Simulation summary

[DFT (r2SCAN)] KInGe2O6 (C2/c): incompressibility = 96 GPa
[DFT (r2SCAN)] cesium hexafluoroantimonate (CsSbF6) (R-3): incompressibility = 15 GPa
[DFT (r2SCAN)] VMoC (P3m1): incompressibility = 260 GPa
[DFT (r2SCAN)] BaHg8 (I4/mmm): incompressibility = 28 GPa
[MACE-MPA-0 (machine-learned potential)] LaHfSbO6 (P312): incompressibility = 121 GPa
[BEEF-vdW] NiCuAl2 (P4/mmm): incompressibility = 137 GPa
[hybrid DFT (HSE06)] Mo5Al (Cmmm): incompressibility = 253 GPa
[DFT (r2SCAN)] rubidium tetraperoxotantalate (Rb3Ta(O2)4) (I-42m): incompressibility = 34 GPa
[MACE-MPA-0 (machine-learned potential)] FeCo2Pt2Pd3 (I4mm), (1+1) SL: incompressibility = 200 GPa
[DFT (r2SCAN)] SrCa3S4 (P4/mmm): incompressibility = 58 GPa
[r²SCAN+rVV10] C32H20Cu2Mo4N4O17 (P-1): incompressibility = 21 GPa
[DFT (PBEsol)] Cu3In2Te2 (R-3m): incompressibility = 39 GPa
[DFT (r2SCAN)] Mn2Co (Pnma): incompressibility = 111 GPa
[r²SCAN+rVV10] HfTi3O8 (P-1): incompressibility = 182 GPa
[DFT (r2SCAN)] HfTiRu2 (Fm-3m): incompressibility = 217 GPa
[r²SCAN+rVV10] SrGaBi (Pnma): incompressibility = 35 GPa